Simulation summary

PBE predicts that pyrochlore lanthanum hafnate has a unit cell volume (88 atoms) of 1257 Å³.
r2SCAN predicts that NbPd [Pmma] has a unit cell volume (Z = 2) of 64.63 Å³.
SevenNet-0 (machine-learned potential) predicts that Ta6WC7 [C2/m] has a unit cell volume of 312.1 Å³ and a number of formula units Z of 2.
r2SCAN gives Al4Sb2O9 [Pbam] a unit cell volume (30 atoms) of 351.3 Å³.